| Formula | Symmetry | Theory | Result | experiment |
|---|---|---|---|---|
| CaCuSbTe3 | P2_1/m, No. 11 | r2SCAN+rVV10 | energy above hull 82 meV/atom; cohesive energy 3.41 eV/atom; density 5.81 g/cm³; formation energy with spin-orbit coupling -0.619 eV/atom | - |
| Cu2NiSe4Sn | P1, No. 1 | r2SCAN meta-GGA | energy above hull 23 meV/atom; cohesive energy 3.56 eV/atom; density 5.76 g/cm³; formation energy with spin-orbit coupling -0.329 eV/atom | - |
| In4Mn4S5Se5 | Cm, No. 8 | r2SCAN+rVV10 | energy above hull 46 meV/atom; cohesive energy 3.79 eV/atom; density 4.82 g/cm³ | - |
| CaCuMg14O16 | P4/mmm, No. 123 | r2SCAN meta-GGA | energy above hull 55 meV/atom; cohesive energy 5.15 eV/atom; density 3.77 g/cm³ | - |
| CrPS4 | C2/m, No. 12 | r2SCAN+rVV10 | energy above hull 100 meV/atom; cohesive energy 3.79 eV/atom; density 3.21 g/cm³ | CrPS4 (C2): density 2.88 g/cm³ (directly measured density) |
| Ag2O4Pu | Cmmm, No. 65 | r2SCAN+U | energy above hull 134 meV/atom; density 6.74 g/cm³ | - |
| CuInTe3Zr | P2_1/m, No. 11 | r2SCAN+rVV10 | energy above hull 67 meV/atom; cohesive energy 3.99 eV/atom; density 6.40 g/cm³; formation energy with spin-orbit coupling -0.599 eV/atom | - |
| Cl4FO2U2 | Cmmm, No. 65 | r2SCAN+U | energy above hull 35 meV/atom; density 5.10 g/cm³ | - |